Computed values

* KNa4Au [P4/mmm]: r²SCAN total spin moment 0.00 μB per formula unit
* Sr$_2$MnTeO$_6$ [C2/m]: r2SCAN+U total spin moment 0.00 μB per formula unit
* AgBa$_2$NbO$_6$ [I4/m]: r2SCAN+rVV10 total spin moment 0.00 μB per formula unit
* CdGe2Se [Pmm2]: HSE06 total spin moment 0.00 μB per formula unit